Computed values

trigonal hafnium titanium bismuth phosphide (Hf3TiBi2P2) (P3m1) by SG4 → unit cell volume 160.3 Å³, number of formula units Z 1
monoclinic Ge2N4Si (P21/m) by MACE-MPA-0+D3(BJ) (machine-learned potential) → unit cell volume (14 atoms) 164.4 Å³
monoclinic francium silver chloride (Fr2Ag3Cl5) (C2/m) by HSE06 → unit cell volume 632.4 Å³, number of atoms in the cell 20
triclinic SSb4Se2Te3 (P1) by PBE+D3(BJ) → unit cell volume 286.4 Å³, number of atoms in the cell 10
monoclinic hafnium zirconium boride (HfZr3B4) (Cm) by r²SCAN → unit cell volume 214.4 Å³, number of formula units Z 2
tetragonal uranium ruthenium antimonide (URuSb2) (P4/nmm) by MS0 (remark: doubtful) → unit cell volume 170.4 Å³, number of atoms in the cell 8
rhombohedral Cl2INa (R-3m) by HSE06 → unit cell volume (hexagonal axes, 12 atoms) 384.9 Å³, volume per atom 32.08 Å³
triclinic Au6ZnCu2 intermetallic (P-1) by PBEsol → unit cell volume (9 atoms) 138.7 Å³, volume per atom 15.41 Å³